First-principles data

We ran r2SCAN on Be2GeSiP4 in I-4 and found that its density is 2.95 g/cm³, its energy above competing phases is 0 meV/atom and its cohesive energy is 4.11 eV/atom.

When Ca3YSi4 in Pmm2 is calculated with r2SCAN, the density is 2.89 g/cm³, the energy above competing phases is 24 meV/atom, the cohesive energy is 4.29 eV/atom and the states at Fermi level is 0.41 per eV per atom.

We ran r2SCAN on ordered K₀.₅Na₀.₅MgSn₂O₅F in C2/m and found that its density is 4.137 g/cm³, its mean distance to the nearest neighbour is 2.023 Å, its lattice constant a is 5.810 Å, its lattice constant b is 9.856 Å, its lattice constant c is 11.21 Å and its β of the conventional cell is 101.6 °.

We ran r2SCAN on HoRu3B2 in P6/mmm and found that its density is 10.45 g/cm³, its energy above competing phases is -7 meV/atom and its states at Fermi level is 0.59 per eV per atom.

We ran HSE06 on Cu₂CdSiS₄ in Pmn2₁ and found that its density is 4.22 g/cm³ and its energy above competing phases is -31 meV/atom. In experiments on Cu2CdSiS4 (Pmn21), the density is 4.27 g/cm³ (orthorhombic, X-ray density).

We ran r2SCAN+rVV10 on Li8Ba3Ca3Si4N12 in C2/m and found that its density is 3.97 g/cm³, its energy above competing phases is 17 meV/atom and its cohesive energy is 4.55 eV/atom.

We ran r2SCAN+rVV10 on LiAsF₆ in R3̄ and found that its density is 3.70 g/cm³, its energy above competing phases is -141 meV/atom and its cohesive energy is 3.88 eV/atom.

When ordered Cd₀.₈₇₅Hg₀.₁₂₅Se₀.₁₂₅Te₀.₈₇₅ in Pmm2 is calculated with HSE06, the density is 5.876 g/cm³, the mean distance to the nearest neighbour is 2.798 Å, the lattice constant a is 4.613 Å, the lattice constant b is 9.226 Å, the lattice constant c is 13.01 Å and the mean distance from the Hg site to its 4 nearest neighbours is 2.795 Å.

We ran r2SCAN+rVV10 on RaSnO₃ in P6₃/mmc and found that its density is 8.67 g/cm³, its energy above competing phases is 7 meV/atom and its cohesive energy is 5.20 eV/atom.

When Hg3V2O6 in P-1 is calculated with r2SCAN, the density is 7.68 g/cm³, the energy above competing phases is 3 meV/atom and the cohesive energy is 4.24 eV/atom.

When MoSeS in P3̄m1 is calculated with r2SCAN+rVV10, the density is 5.87 g/cm³, the energy above competing phases is 16 meV/atom and the cohesive energy is 4.78 eV/atom.

When Mn₂ZnGa in I4/mmm is calculated with r2SCAN, the density is 7.24 g/cm³.